When Pa2Co6C (Fm-3m, cubic) is calculated with r2SCAN meta-GGA, the cell volume (36 atoms) is 449.3 Å³.

When Hg2SO4 (P2/c) is calculated with AM05, the unit-cell volume (Z = 2) is 248.9 Å³ and the volume per atom is 17.78 Å³.

We ran GGA-PBEsol on CaCu5-type LaCu5 and found that its cell volume is 91.20 Å³, its number of atoms in the cell is 6 and its volume per atom is 15.20 Å³.

When Mg5SSeTe3 (R3m, rhombohedral) is calculated with r2SCAN meta-GGA, the cell volume (hexagonal axes) is 892.1 Å³ and the number of formula units Z is 3.

We ran HSE06 hybrid DFT on PtNiCu3Al5 (P4mm, tetragonal) and found that its cell volume V is 131.5 Å³, its number of atoms in the cell is 10 and its volume per atom is 13.15 Å³.

When fluorite-type PrH2 is calculated with SCAN, the volume of the conventional unit cell (Z = 4) is 170.5 Å³.

When Si3Se2S4 (Ibam, orthorhombic) is calculated with r²SCAN+rVV10, the unit cell volume (36 atoms) is 918.7 Å³.

We ran PET-OMat-S (machine-learned potential) on MnAu5 (Cmmm) and found that its volume of the conventional unit cell is 209.7 Å³ and its number of atoms in the cell is 12.